Simulation summary

Crystal & Space group & Method & Remark & Result \\
\hline
FeB-type ZrSi & - & DFT (r2SCAN) & - & unit cell volume 141.3 Å³; number of formula units Z 4 \\
Ga$_6$AlN$_3$As$_4$ & R3m & DFT (PBEsol) & - & cell volume V (hexagonal axes, 42 atoms) 665.6 Å³; volume per atom 15.85 Å³ \\
Y$_2$Ir$_6$Be & Fm$\bar{3}$m & DFT (r2SCAN) & - & cell volume (Z = 4) 563.8 Å³ \\
Li$_2$Ge$_2$Te$_3$ & R$\bar{3}$m & r²SCAN+rVV10 & - & volume of the unit cell (hexagonal axes, Z = 3) 520.8 Å³ \\
ordered Sc$_6$Ru$_2$In$_{0.5}$Ga$_{0.5}$ & Immm & DFT (r2SCAN) & - & conventional cell volume 751.7 Å³; number of atoms in the cell 36 \\
KBa2TlI6 & R3 & DFT (r2SCAN) & - & unit cell volume (hexagonal axes) 1577 Å³; number of formula units Z 3; volume per atom 52.57 Å³ \\
Cu6S2Se & I4/mmm & OFR2 & - & cell volume V (18 atoms) 261.1 Å³; volume per atom 14.51 Å³ \\
Mg$_2$InBi$_2$ & P4/mbm & r²SCAN+rVV10 & - & unit cell volume (10 atoms) 269.5 Å³; volume per atom 26.95 Å³ \\
YSiGe & P6/mmm & PET-OMat-S (machine-learned potential) & - & volume of the conventional unit cell (Z = 6) 369.1 Å³; volume per atom 20.51 Å³ \\
SrSn$_2$Se$_4$ & Fdd2 & r²SCAN+D3 & it relaxed far from the starting structure & volume of the unit cell (Z = 32) 6727 Å³ \\
PdAgB$_2$F$_8$ & P$\bar{3}$m1 & SevenNet-l3i5 (machine-learned potential) & - & conventional cell volume (12 atoms) 180.5 Å³ \\
NiCu$_2$In$_4$ & R$\bar{3}$m & DFT (r2SCAN) & - & unit cell volume (hexagonal axes, 21 atoms) 403.7 Å³; volume per atom 19.23 Å³ \\